pyrite-type SiN<sub>2</sub>, ε_[001] = -2.4%, uniaxial | r²SCAN | calculated E<sub>g</sub> (direct): 6.309 eV
TiIrRhSn [I-4m2] | DFT-LDA (remark: doubtful: the average over energy may be far from the value at the Fermi level itself, and can even change the other way) | density of states within about 0.2 eV of the Fermi energy: 0.521 states/eV per atom | avg. Fermi velocity v<sub>F</sub>: 2.399 10⁵ m/s
Na<sub>2</sub>TeO<sub>3</sub> [P2<sub>1</sub>/c, #14], electron carriers | HSE06 with spin–orbit coupling | maximum PF/τ at 300 K: 8.6 ×10¹⁰ W/(m K² s) | maximum PF/τ at 600 K: 21 ×10¹⁰ W/(m K² s) | maximum PF/τ at 900 K: 32 ×10¹⁰ W/(m K² s)
ZnSnF6 [R-3], Sb on Sn's site, in the growth that favours it most | r²SCAN with HSE06 band edges (remark: further charges may be stable) | formation energy E<sub>f</sub> of the defect with charge +1 for a Fermi level at the top of the valence band: -4.19 eV | formation energy E<sub>f</sub> of the defect with charge -1 for a Fermi level at the top of the valence band: 5.76 eV
Cu<sub>6</sub>Si<sub>2</sub>O<sub>7</sub> [P2/c, #13] | GW (G0W0 from r²SCAN) | calculated band gap E<sub>g</sub>: 1.28 eV
Y2Mn3FeGe4 [C222] | r²SCAN (remark: doubtful: it includes the strain energy of another functional's geometry) | ΔE<sub>f</sub>: -0.50 eV/atom
Ca<sub>2</sub>Ir<sub>3</sub>ZnAl<sub>4</sub> [P-4m2, #115] | r²SCAN | minimum Ir–Al interatomic distance: 2.50 angstrom | minimum Zn–Al interatomic distance: 2.51 angstrom | minimum Ca–Ir interatomic distance: 3.14 angstrom
K<sub>6</sub>CoS<sub>4</sub> (11-20) surface [P6<sub>3</sub>mc, #186], terminated by K over KS | r²SCAN+rVV10 | sphere-integrated magnetisation of the outermost cobalt atoms: 2.41 Bohr magnetons
GdO2 [C2/m] | HSE | net magnetic moment μ: 2.33 Bohr magnetons per atom
Nd<sub>3</sub>EuO<sub>4</sub>Cl<sub>4</sub> [Pmm2, #25] | r²SCAN | electron mass parallel to the a-axis: 3.0 m_e
PrMg<sub>2</sub>(111) (Fd-3m) grown on CaTa<sub>4</sub>O<sub>11</sub>(11-20) (P6<sub>3</sub>22) | r²SCAN+rVV10 | minimum distance across the interface d<sub>min</sub>: 2.04 angstrom | interfacial dipole: -1.31 eV
P<sub>2</sub>Te<sub>2</sub>O<sub>9</sub> [Cc, #9], p-type carriers | r²SCAN with spin–orbit coupling | thermoelectric power at 300 K and a carrier density of 1e+18 cm⁻³: 651 μV K⁻¹ | thermoelectric power at 300 K and a carrier density of 1e+19 cm⁻³: 453 μV K⁻¹ | thermoelectric power at 300 K and a carrier density of 1e+20 cm⁻³: 262 μV K⁻¹ | thermoelectric power at 300 K and a carrier density of 1e+21 cm⁻³: 102 μV K⁻¹
ordered Y<sub>3</sub>RhTe<sub>1.5</sub>S<sub>0.5</sub> [C2/m, #12] | r²SCAN+rVV10 | plasma frequency ω<sub>p</sub>: 2.36 eV | square root of the mean-square Fermi velocity: 3.25 ×10⁵ m/s | ρλ: 30.3 ×10⁻¹⁶ Ω m² | smallest principal plasma frequency: 2.15 eV | max. plasma freq.: 2.70 eV | resistivity × MFP along the best axis: 24.9 ×10⁻¹⁶ Ω m²
Sc5Ir4Cu [P4/mmm] | r²SCAN | electric field gradient V<sub>zz</sub> at Cu: 0.54 ×10²¹ V/m² | EFG asymmetry parameter η at the Cu site: 0.00 | absolute value of the nuclear quadrupole coupling constant of copper: 2.86 MHz | maximum copper nuclear quadrupole resonance (NQR) frequency: 1.43 MHz
Ag<sub>2</sub>BeSiS<sub>4</sub> [I-4, #82], p-type carriers | HSE06 with spin–orbit coupling | thermoelectric power at 900 K and a carrier density of 1e+18 cm⁻³: 808 μV K⁻¹ | thermoelectric power at 900 K and a carrier density of 1e+19 cm⁻³: 610 μV K⁻¹ | thermoelectric power at 900 K and a carrier density of 1e+20 cm⁻³: 412 μV K⁻¹ | thermoelectric power at 900 K and a carrier density of 1e+21 cm⁻³: 218 μV K⁻¹
ordered RbKSe<sub>0.75</sub>S<sub>0.25</sub> [Pm, #6] | HSE | highest Gamma-point phonon wavenumber of the calculated cell: 176.6 1/cm | enthalpy of mixing ΔH<sub>mix</sub> from the Pnma end members RbKS and RbKSe: 1.889 meV per atom
Ca<sub>2</sub>Te<sub>3</sub>O<sub>8</sub> [P-1, #2] | r²SCAN | hole effective mass at 14° from [110]: 1.5 m_e | hole effective mass at 17° from [1−11]: 2.5 m_e | hole effective mass at 22° from [10−1]: 19 m_e
NdVO<sub>4</sub> [P2<sub>1</sub>/c, #14] | r²SCAN | mass per unit volume: 5.37 g cm⁻³ | decomposition energy ΔE<sub>d</sub> (compound minus competing phases): 32 meV per atom
KCoPO<sub>4</sub>·H<sub>2</sub>O [Pc, #7] | r²SCAN+U | vibrational Helmholtz free energy at 50 K: 125 meV per atom | vibrational Helmholtz free energy at 100 K: 124 meV per atom | vibrational Helmholtz free energy at 200 K: 115 meV per atom | vibrational Helmholtz free energy at 298 K: 100 meV per atom | vibrational Helmholtz free energy at 600 K: 25 meV per atom | vibrational Helmholtz free energy at 1000 K: -124 meV per atom
MgMnPt<sub>2</sub>N [P4/mmm, #123] | MACE-MPA-0 (machine-learned potential) (remark: not the ground state) | ΔE<sub>f</sub>: -0.23 eV/atom
LaTaO<sub>4</sub> [Pbca, #61] | r²SCAN with spin–orbit coupling | r²SCAN energy gap with spin-orbit interaction: 3.22 eV
orthorhombic Ca<sub>2</sub>Si [Pnma, #62] | r²SCAN | highest polar longitudinal optical phonon frequency: 303 1/cm
In<sub>2</sub>Se<sub>3</sub> [C2, #5] | r²SCAN+rVV10 | calculated band gap E<sub>g</sub>: 0.90 eV; vs experiment: In2Se3 (α): band gap 1.2 eV
Pa2Am4O11 [C2] | r²SCAN | effective density of states at the valence band edge at 300 K: 1.7e+21 cm⁻³ | valence-band separation E<sub>v1</sub> − E<sub>v2</sub> within the VBM spin channel: 0.01 eV | depth of the opposite-spin valence-band top below the VBM: 2.41 eV
Sc<sub>2</sub>Co<sub>3</sub>Ru [R-3m, #166] | r²SCAN with spin–orbit coupling | m<sub>L</sub>(Co) with spins along the c direction: 0.082 Bohr magnetons | orbital contribution to the Co magnetic moment with spins oriented along the a axis: 0.088 Bohr magnetons
GaRhO<sub>4</sub> [P2<sub>1</sub>/c, #14] | HSE | calculated band gap E<sub>g</sub>: 0.97 eV
Y<sub>3</sub>RhIr<sub>2</sub>In<sub>2</sub>Sn [Amm2, #38] | r²SCAN | elastic tensor component C<sub>11</sub>: 137 GPa | elastic tensor component C<sub>12</sub>: 102 GPa | elastic tensor component C<sub>13</sub>: 99.2 GPa | elastic tensor component C<sub>22</sub>: 158 GPa | elastic tensor component C<sub>23</sub>: 106 GPa | elastic tensor component C<sub>33</sub>: 152 GPa
Sc<sub>4</sub>NCl<sub>6</sub> [Pbam, #55] | r²SCAN | electric field gradient V<sub>zz</sub> at N: 0.69 ×10²¹ V/m² | EFG asymmetry parameter η at the N site: 0.82 | absolute value of the nuclear quadrupole coupling constant of nitrogen: 0.339 MHz | maximum nitrogen nuclear quadrupole resonance (NQR) frequency: 0.324 MHz
GaHf3N2 [P63/mmc], (10-10) surface | r²SCAN (remark: on (10−10), next to Hf) | r2SCAN activation energy for dissociation of adsorbed H<sub>2</sub>O: 0.26 eV | adsorption energy ΔE<sub>ads</sub> of H<sub>2</sub>O dissociated into neighboring fragments, calculated with r2SCAN: -2.93 eV | r2SCAN transition-state energy for H<sub>2</sub>O dissociation: -0.63 eV
Rb<sub>2</sub>HfBr<sub>4</sub>I<sub>2</sub> [C2/m, #12], ε_[010] = +1.2%, uniaxial | r²SCAN | lowest optical phonon frequency at Γ (imaginary shown as negative): 17.04 1/cm | relative permittivity ε<sub>r</sub> (electronic contribution, averaged over directions): 3.293 | directionally averaged long-wavelength refractive index: 1.815
2-MnP<sub>4</sub> (010) surface, terminated by P over P and Mn, from the bulk band edges | r²SCAN | surface ionization potential (IP): 5.41 eV
GaCr<sub>3</sub>TiSe<sub>8</sub> [R3m, #160] | r²SCAN | ratio of bulk modulus to shear modulus: 1.77 | longitudinal wave velocity: 4.35 km s⁻¹ | shear-wave speed c<sub>s</sub>: 2.47 km s⁻¹ | average sound speed v<sub>avg</sub>: 2.75 km s⁻¹ | Debye temperature (Θ<sub>D</sub>): 293 K | lower limit of lattice thermal conductivity: 0.66 W/m·K